{"formula": "VWO4", "sg": "Cmmm", "xc": "r²SCAN+U", "energy above the ground-state hull [meV/atom]": 0.0, "density [g cm⁻³]": 7.57}
{"formula": "NbTiLaO6", "sg": "P-31c, no. 163", "xc": "r²SCAN", "energy above the ground-state hull [meV/atom]": 23, "crystal binding energy relative to isolated atoms [eV/atom]": 6.94, "density [g cm⁻³]": 5.13}
{"formula": "TiCoOsAl", "sg": "F-43m", "xc": "r²SCAN", "energy above the ground-state hull [meV/atom]": 19, "crystal binding energy relative to isolated atoms [eV/atom]": 5.93, "density [g cm⁻³]": 10.24, "E_form (SOC) [eV/atom]": -0.642}
{"formula": "Cs3SrCr2Cl9", "sg": "C2", "xc": "r²SCAN+U+rVV10", "energy above the ground-state hull [meV/atom]": 24, "density [g cm⁻³]": 3.51}
{"formula": "Mn5Co3O16", "sg": "Cm, no. 8", "xc": "r²SCAN+U", "energy above the ground-state hull [meV/atom]": 99, "density [g cm⁻³]": 5.00}
{"formula": "C26H24MnN6O2S2", "sg": "P-1", "xc": "r²SCAN+rVV10", "energy above the ground-state hull [meV/atom]": 207, "crystal binding energy relative to isolated atoms [eV/atom]": 5.03, "density [g cm⁻³]": 1.60}
{"formula": "PdPbF5", "sg": "C2/c, no. 15", "xc": "r²SCAN", "energy above the ground-state hull [meV/atom]": 15, "crystal binding energy relative to isolated atoms [eV/atom]": 3.57, "density [g cm⁻³]": 6.64, "E_form (SOC) [eV/atom]": -1.897}
{"formula": "K2PF6Br", "sg": "C2/m, no. 12", "xc": "r²SCAN", "energy above the ground-state hull [meV/atom]": 22, "crystal binding energy relative to isolated atoms [eV/atom]": 3.96, "density [g cm⁻³]": 2.73}